Computed values

| crystal | space group | case | theory | remark | result |
|---|---|---|---|---|---|
| chalcopyrite-type BeSiP2 | - | iron on the beryllium site | hybrid DFT (HSE06) | - | (+1/0) defect level above the top of the valence band 0.22 eV; (+1/0) defect level below the bottom of the conduction band 1.65 eV; (0/−1) defect level above the top of the valence band 1.78 eV; (0/−1) defect level below the bottom of the conduction band 0.09 eV |
| bixbyite indium sesquioxide | Ia-3 | carbon–carbon defect pair (C_{O}–C_{O}) | PBE0 | C_O–C_O(+6) may not be converged; a level of C_O–C_O may be missing | (+6/+4) defect level above the top of the valence band 0.87 eV |
| lapieite (CuNiSbS3) | - | sulfur-site vacancy, 4a (0.21, 0.13, 0.91) | hybrid DFT (HSE06) | further charges may be stable | (+1/0) defect level above the top of the valence band 0.31 eV; (+1/0) defect level below the bottom of the conduction band 1.11 eV |
| SbO2F | Cc | carbon on the oxygen site, 4a (0.24, 0.38, 0.26) | r2SCAN with HSE06 band edges | further charges may be stable | (−1/−2) defect level above the top of the valence band 2.88 eV; (−1/−2) defect level below the bottom of the conduction band 0.36 eV |
| cuspidine (Ca4Si2O7F2) | - | aluminum on the silicon site, at (0.23, 0.19, 0.63) on a 4e lattice site | hybrid DFT (HSE06) | - | (0/−1) defect level above the top of the valence band 1.23 eV; (0/−1) defect level below the bottom of the conduction band 5.22 eV |
| wurtzite BeTe | P63mc | Sb on Te's site | r2SCAN with HSE06 band edges | - | (0/−1) defect level above the top of the valence band 0.24 eV; (0/−1) defect level below the bottom of the conduction band 2.68 eV |
| CdCON2H4Cl2 | P-1 | fluorine on the oxygen site | r2SCAN+rVV10 with HSE06 band edges | - | (+1/−1) defect level above the top of the valence band 2.98 eV; (+1/−1) defect level below the bottom of the conduction band 2.27 eV |
| amorphous O66.67Ti33.33 | - | iron on the titanium site, mean across sites | DFT (r2SCAN) | the same calculation in HSE06 failed its lab check; a learned potential made the glass | (0/−1) defect level above the top of the valence band 1.04 eV; (−1/−2) defect level above the top of the valence band 2.61 eV; (−2/−3) defect level above the top of the valence band 3.02 eV; (+1/−1) defect level above the top of the valence band 0.82 eV |
| beta-gallia | C2/m | iron–lithium defect pair (Fe_{Ga}–Li_{i}) | DFT (r2SCAN) | - | (+2/+1) defect level above the top of the valence band 0.18 eV; (+1/0) defect level above the top of the valence band 2.53 eV |
| spinel Y2MgS4 | Fd-3m | interstitial S | r2SCAN with HSE06 band edges | - | (+2/+1) defect level above the top of the valence band 0.35 eV; (+2/+1) defect level below the bottom of the conduction band 2.43 eV; (+1/0) defect level above the top of the valence band 0.74 eV; (+1/0) defect level below the bottom of the conduction band 2.04 eV; (0/−2) defect level above the top of the valence band 2.75 eV; (0/−2) defect level below the bottom of the conduction band 0.04 eV |
| MgSn(BO3)2 | R-3 | interstitial H | hybrid DFT (HSE06) | - | (+1/−1) defect level above the top of the valence band 4.51 eV; (+1/−1) defect level below the bottom of the conduction band 1.33 eV |
| CaB2C2 | I4/mcm | gadolinium on the calcium site | r2SCAN with HSE06 band edges | further charges may be stable; Its formation energy is below zero at every Fermi level, so either the crystal takes up this defect in bulk, or a competing phase that would limit it isn't listed; 4f levels left out | (+1/0) defect level above the top of the valence band 0.97 eV; (+1/0) defect level below the bottom of the conduction band 0.03 eV |